Crystal & Symmetry & Method & D(E$_F$) with spin-orbit interaction [per eV per atom] & Cohesive energy including spin-orbit coupling [eV per atom] \\
\hline
WNi$_4$Pt$_5$ & P4/mmm, #123 & DFT-r2SCAN & 0.94 & 5.30 \\